DFT results

SiO2–B2O3 glass (77.3 mol% SiO2, 22.7 mol% B2O3) was studied in r²SCAN+rVV10 (remark: a learned potential made the glass), where its mean Born charge (B) equals 2.22 e, its mean Born charge (O) equals -1.57 e and its mean Born charge (Si) equals 3.21 e.
amorphous Zn65Ga20Ge15 oxide was studied in r²SCAN+rVV10 (remark: a learned potential made the glass), where its mean Born charge (Ga) equals 2.87 e, its mean Born charge (Ge) equals 3.29 e, its mean Born charge (O) equals -1.96 e and its mean Born charge (Zn) equals 2.13 e.
Within r²SCAN+rVV10, Si0.76Ca0.24O1.324N0.291 glass (remark: a learned potential made the glass) is found to have a mean Born charge (Ca) of 2.38 e, a mean Born charge (N) of -2.08 e, a mean Born charge (O) of -1.78 e and a mean Born charge (Si) of 3.15 e.
amorphous Al47Hf20Zr19Si14 oxide was studied in r²SCAN+rVV10 (remark: a learned potential made the glass), where its mean Born charge (Al) equals 2.93 e, its mean Born charge (Hf) equals 4.71 e, its mean Born charge (O) equals -2.09 e, its mean Born charge (Si) equals 3.35 e and its mean Born charge (Zr) equals 4.79 e.
Within r²SCAN+rVV10, Sb44S56 glass (at.%) (remark: a learned potential made the glass) is found to have a mean Born charge (S) of -2.22 e and a mean Born charge (Sb) of 2.82 e.
Within r²SCAN+rVV10, In2O3–ZnO–Ga2O3–Al2O3 glass (21.9 mol% In2O3, 43.8 mol% ZnO, 20.3 mol% Ga2O3, 14.1 mol% Al2O3) (remark: a learned potential made the glass) is found to have a mean Born charge (Al) of 2.78 e, a mean Born charge (Ga) of 2.88 e, a mean Born charge (In) of 3.19 e, a mean Born charge (O) of -2.01 e and a mean Born charge (Zn) of 2.12 e.
Within r²SCAN+rVV10, amorphous Al42Hf36Y22 oxide (remark: a learned potential made the glass) is found to have a mean Born charge (Al) of 2.88 e, a mean Born charge (Hf) of 4.69 e, a mean Born charge (O) of -2.22 e and a mean Born charge (Y) of 3.74 e.
Within r²SCAN+rVV10, Ge32As13Se55 glass (at.%) (remark: a learned potential made the glass) is found to have a mean Born charge (As) of 0.75 e, a mean Born charge (Ge) of 2.21 e and a mean Born charge (Se) of -1.41 e.
Within r²SCAN+rVV10, TiO2–Nb2O5–SiO2 glass (50.3 mol% TiO2, 17 mol% Nb2O5, 32.7 mol% SiO2) (remark: a learned potential made the glass) is found to have a mean Born charge (Nb) of 5.90 e, a mean Born charge (O) of -2.29 e, a mean Born charge (Si) of 3.99 e and a mean Born charge (Ti) of 4.87 e.
55SiO2·25Na2O·11CaO·8MgO·1Al2O3 glass was studied in r²SCAN+rVV10 (remark: a learned potential made the glass; the cells have voids), where its mean Born charge (Al) equals 2.61 e, its mean Born charge (Ca) equals 2.25 e, its mean Born charge (Mg) equals 1.90 e, its mean Born charge (Na) equals 1.06 e, its mean Born charge (O) equals -1.64 e and its mean Born charge (Si) equals 2.89 e.
Within r²SCAN+rVV10, amorphous Al62Hf24Mg14 oxide (remark: a learned potential made the glass) is found to have a mean Born charge (Al) of 2.83 e, a mean Born charge (Hf) of 4.48 e, a mean Born charge (Mg) of 2.11 e and a mean Born charge (O) of -2.01 e.
B52H17N21Si10 glass (density 1.729 g/cm³) was studied in r²SCAN+rVV10 (remark: a learned potential made the glass), where its mean Born charge (B) equals 0.62 e, its mean Born charge (H) equals -0.25 e, its mean Born charge (N) equals -2.23 e and its mean Born charge (Si) equals 1.73 e.